Calculated properties

RbSO4F [P-1] by r2SCAN meta-GGA => electronic part of the relative permittivity (εel) 2.27, ε_ion 2.70, real part of the refractive index 1.51, optical anisotropy Δn 0.125, sub-bandgap reflectance 0.041, electronic polarizability volume 7.67 Å³ per formula unit
Ruddlesden–Popper Zr2Ba3O7 by HSE06 hybrid DFT => electronic part of the relative permittivity (εel) 4.02, real part of the refractive index 2.01, optical anisotropy Δn 0.014, sub-bandgap reflectance 0.112, electronic polarizability volume 23.1 Å³ per formula unit
ZnDyCsTe3 [Cmcm] by HSE06 hybrid DFT => electronic part of the relative permittivity (εel) 5.93, real part of the refractive index 2.44, optical anisotropy Δn 0.388, sub-bandgap reflectance 0.175, electronic polarizability volume 31.5 Å³ per formula unit
YZnSbO [P4/nmm] by HSE06 hybrid DFT => electronic part of the relative permittivity (εel) 10.0, real part of the refractive index 3.16, optical anisotropy Δn 0.491, sub-bandgap reflectance 0.270, electronic polarizability volume 14.0 Å³ per formula unit
V4SrNa2O12 [P4/nbm] by r2SCAN meta-GGA => electronic part of the relative permittivity (εel) 3.28, ε_ion 4.48, real part of the refractive index 1.81, optical anisotropy Δn 0.156, sub-bandgap reflectance 0.083, electronic polarizability volume 28.6 Å³ per formula unit
Pb9TiO11 [P4] by r²SCAN and r²SCAN+rVV10 => electronic part of the relative permittivity (εel) 6.16, ε_ion 15.8, real part of the refractive index 2.48, optical anisotropy Δn 0.215, sub-bandgap reflectance 0.181, electronic polarizability volume 57.5 Å³ per formula unit
Ti3ZrBa4O12 [I4mm] by HSE06 hybrid DFT => electronic part of the relative permittivity (εel) 4.84, real part of the refractive index 2.20, optical anisotropy Δn 0.057, sub-bandgap reflectance 0.141, electronic polarizability volume 35.9 Å³ per formula unit
IrMgO4 [P21/c] by HSE06 hybrid DFT => electronic part of the relative permittivity (εel) 11.8, real part of the refractive index 3.43, optical anisotropy Δn 1.389, sub-bandgap reflectance 0.301, electronic polarizability volume 12.1 Å³ per formula unit
FeSr2O3Br [P4/nmm] by HSE06 hybrid DFT => electronic part of the relative permittivity (εel) 3.98, real part of the refractive index 2.00, optical anisotropy Δn 0.072, sub-bandgap reflectance 0.110, electronic polarizability volume 13.9 Å³ per formula unit
Sr6CaHf(BO3)6 [R-3] by HSE06 hybrid DFT => electronic part of the relative permittivity (εel) 2.94, real part of the refractive index 1.71, optical anisotropy Δn 0.020, sub-bandgap reflectance 0.069, electronic polarizability volume 38.1 Å³ per formula unit
BiZn2O2(PO4) [Pnma] by r2SCAN meta-GGA => electronic part of the relative permittivity (εel) 3.79, ε_ion 10.7, real part of the refractive index 1.95, optical anisotropy Δn 0.127, sub-bandgap reflectance 0.103, electronic polarizability volume 14.1 Å³ per formula unit
AuI [P42/ncm] by HSE06 hybrid DFT => electronic part of the relative permittivity (εel) 6.07, real part of the refractive index 2.46, optical anisotropy Δn 0.115, sub-bandgap reflectance 0.179, electronic polarizability volume 9.57 Å³ per formula unit
BaMgS2 [Pnma] by r²SCAN and r²SCAN+rVV10 => electronic part of the relative permittivity (εel) 4.40, ε_ion 6.65, real part of the refractive index 2.10, optical anisotropy Δn 0.022, sub-bandgap reflectance 0.126, electronic polarizability volume 13.2 Å³ per formula unit
Mg2VO3(PO4) [Cm] by r2SCAN meta-GGA => electronic part of the relative permittivity (εel) 3.29, ε_ion 6.60, real part of the refractive index 1.81, optical anisotropy Δn 0.105, sub-bandgap reflectance 0.083, electronic polarizability volume 12.9 Å³ per formula unit
YLuO3 [Pnma] by r2SCAN meta-GGA (remark: has imaginary modes) => electronic part of the relative permittivity (εel) 4.13, real part of the refractive index 2.03, optical anisotropy Δn 0.056, sub-bandgap reflectance 0.116, electronic polarizability volume 8.22 Å³ per formula unit, ωLO,max 657 1/cm
galena (PbS) by HSE06 hybrid DFT => electronic part of the relative permittivity (εel) 13.06, lowest zone-centre optical mode frequency 38 1/cm, highest zone-centre vibrational frequency including the LO shift 227 1/cm; vs lab value: electronic permittivity 16.8 (rocksalt, 300 K)